Within MS0, Mn<sub>2</sub>FeCoAl<sub>8</sub> (space group No. 139) (remark: doubtful) is found to have a conventional cell volume of 311.9 Å³ and a number of atoms in the cell of 24.
Within DFT (LDA), SnWSe4 (space group P2/m) is found to have a conventional cell volume (Z = 1) of 137.3 Å³ and a volume per atom of 22.88 Å³.
ZnCdSSe (space group Pmc21) was studied in MS0, where its conventional cell volume (8 atoms) equals 193.1 Å³ and its volume per atom equals 24.13 Å³.
Within DFT-PBE, Tb<sub>2</sub>Pd<sub>2</sub>Pb (space group No. 127) is found to have a conventional cell volume (10 atoms) of 230.1 Å³.
Na<sub>2</sub>WTcO<sub>6</sub> (space group No. 14) was studied in DFT-HSE06, where its conventional cell volume (Z = 2) equals 224.0 Å³.
Sr<sub>3</sub>SiH<sub>2</sub> (space group No. 63) was studied in r2SCAN+rVV10, where its conventional cell volume (24 atoms) equals 598.8 Å³.
Within r2SCAN+U, MgNiFeRuO<sub>6</sub> (space group No. 146) is found to have a conventional cell volume (hexagonal axes, 30 atoms) of 306.0 Å³.
ZrPd<sub>3</sub>Au<sub>2</sub> (space group No. 65) was studied in DFT-PBEsol, where its conventional cell volume (12 atoms) equals 193.5 Å³.
Within DFT-HSE06, Ba8Mn8O21 (space group Pm) is found to have a conventional cell volume of 522.8 Å³ and a number of formula units Z of 1.
Within DFT-r2SCAN, Ca<sub>8</sub>PdAu<sub>2</sub> (space group No. 12) is found to have a conventional cell volume of 665.1 Å³, a number of atoms in the cell of 22 and a volume per atom of 30.23 Å³.
BeSnSb<sub>2</sub> (space group No. 122) was studied in SCAN+rVV10, where its conventional cell volume equals 444.6 Å³, its number of atoms in the cell equals 16 and its volume per atom equals 27.79 Å³.
C<sub>10</sub>H<sub>10</sub>Cl<sub>2</sub>HgN<sub>6</sub>O<sub>2</sub> (space group No. 2) was studied in PET-OMAD-S+D3(BJ) (machine-learned potential), where its conventional cell volume equals 324.0 Å³ and its number of formula units Z equals 1.
Within DFT-r2SCAN, Tl<sub>4</sub>CdHgTe<sub>4</sub> (space group No. 10) (remark: doubtful: it relaxed to a cell whose proportions differ from the given one's by over 8%) is found to have a conventional cell volume of 371.8 Å³, a number of formula units Z of 1 and a volume per atom of 37.18 Å³.
Within r2SCAN+rVV10, δ-TaN (space group Fm-3m) is found to have a conventional cell volume (Z = 4) of 84.48 Å³.
Ti5MnSb3 (space group P63/mcm) was studied in DFT-r2SCAN, where its conventional cell volume equals 320.0 Å³ and its number of formula units Z equals 2.
SrPb2Se3 (space group Immm) was studied in DFT-r2SCAN, where its conventional cell volume (Z = 2) equals 360.7 Å³.
GdNi4P2 (space group P42/mnm) was studied in PBE+U, where its conventional cell volume equals 183.5 Å³ and its number of formula units Z equals 2.
Mg2GaGe (space group P21/m) was studied in DFT-r2SCAN, where its conventional cell volume (8 atoms) equals 157.9 Å³.
WSn2S6 (space group C2/m) was studied in r2SCAN+rVV10, where its conventional cell volume equals 402.0 Å³, its number of formula units Z equals 2 and its volume per atom equals 22.33 Å³.
Within DFT-r2SCAN, MgRuAs (space group P-62m) is found to have a conventional cell volume of 140.1 Å³ and a number of formula units Z of 3.
TiCoAl (space group No. 189) was studied in DFT-PBEsol, where its conventional cell volume (9 atoms) equals 120.0 Å³.
Co<sub>5</sub>Ni<sub>4</sub> (space group No. 139) was studied in DFT-r2SCAN, where its conventional cell volume (Z = 2) equals 190.6 Å³.
Within DFT-PBEsol, CuAu-ordered InGaSb<sub>2</sub> (space group No. 115) is found to have a conventional cell volume of 126.2 Å³ and a number of formula units Z of 1.
Within DFT-PBE, Rh2Ga (space group Cmmm) is found to have a conventional cell volume (12 atoms) of 170.9 Å³ and a volume per atom of 14.24 Å³.
GeO<sub>2</sub> (space group No. 139) was studied in PET-OMat-S (machine-learned potential), where its conventional cell volume (24 atoms) equals 521.3 Å³.
PbBrI (space group No. 166) was studied in rVV10, where its conventional cell volume (hexagonal axes, Z = 6) equals 703.4 Å³ and its volume per atom equals 39.08 Å³.
Ta<sub>2</sub>WTi (space group No. 216) was studied in DFT-r2SCAN, where its conventional cell volume (Z = 4) equals 273.2 Å³.
Hg<sub>3</sub>As<sub>2</sub>I<sub>2</sub> (space group No. 12) was studied in rVV10, where its conventional cell volume equals 457.8 Å³ and its number of formula units Z equals 2.
Within PET-OMat-S (machine-learned potential), CdZnO2 (space group P3m1) is found to have a conventional cell volume (12 atoms) of 175.6 Å³.
Within r2SCAN+rVV10, CaSnSb (space group Cmcm) is found to have a conventional cell volume of 329.0 Å³ and a number of formula units Z of 4.
Ba<sub>3</sub>TiSe<sub>5</sub> (space group No. 140) was studied in MACE-MPA-0+D3(BJ) (machine-learned potential), where its conventional cell volume equals 1079 Å³ and its number of atoms in the cell equals 36.
NaSrAlF<sub>6</sub> (space group No. 149) was studied in DFT-PBEsol, where its conventional cell volume equals 125.5 Å³ and its number of atoms in the cell equals 9.